According to r2SCAN0, Y8WSi7O28 (Cm) has a unit-cell volume of 1157 Å³ and a number of formula units Z of 2.
At the DFT-PBE level, CdZnTe2 (cadmium zinc telluride) (R3m) shows a cell volume (hexagonal axes, 12 atoms) of 394.4 Å³ and a volume per atom of 32.86 Å³.
According to DFT-PBEsol, InGaO3 (indium gallium oxide) (R-3c) has a unit cell volume (hexagonal axes, Z = 6) of 322.7 Å³.
According to AM05, KB6 (Pm-3m) has a unit-cell volume (Z = 1) of 74.34 Å³ and a volume per atom of 10.62 Å³.
According to DFT-PBEsol, MgHg6Se6Te (R3m) has a conventional cell volume (hexagonal axes) of 1233 Å³ and a number of formula units Z of 3.
At the DFT (r2SCAN) level, Fe2Rh9Zn (P4/mmm) shows a volume of the unit cell (Z = 1) of 162.4 Å³.
At the rev-vdW-DF2 level, TiPtSe4 (titanium platinum selenide) (P2/m) shows a volume of the unit cell of 129.9 Å³, a number of formula units Z of 1 and a volume per atom of 21.64 Å³.
According to PET-OMat-S (machine-learned potential), Ca2PtAuP2 (calcium platinum gold phosphide) (Amm2) has a volume of the unit cell (Z = 2) of 249.3 Å³ and a volume per atom of 20.78 Å³.
According to DFT (LDA), NiPSe (P3m1) has a cell volume V (3 atoms) of 45.11 Å³ and a volume per atom of 15.04 Å³.
According to DFT (r2SCAN), Ca2RuBr6 (P-31m) has a unit cell volume of 252.7 Å³ and a number of formula units Z of 1.
At the DFT-PBEsol level, Rb3NaBr4 (rubidium sodium bromide) (Pm-3m) shows a unit cell volume of 299.4 Å³, a number of formula units Z of 1 and a volume per atom of 37.43 Å³.
According to MACE-MPA-0 (machine-learned potential), Sc5SiS5 (C2/m) has a unit-cell volume of 433.6 Å³ and a number of formula units Z of 2.
At the PET-OMAD-S (machine-learned potential) level, Zn4S3Se (P3m1) shows a volume of the unit cell of 319.8 Å³ and a number of formula units Z of 2.
According to rVV10, BiInSb2S6 (Cm) has a conventional cell volume (Z = 2) of 505.1 Å³.
At the DFT (r2SCAN) level, LaCu5Si (lanthanum copper silicide) (P-62m) shows a unit-cell volume (21 atoms) of 334.9 Å³.
According to DFT-PBE, Mg2TaVO6 (magnesium tantalum vanadium oxide) (R3) has a volume of the unit cell (hexagonal axes) of 327.0 Å³ and a number of atoms in the cell of 30.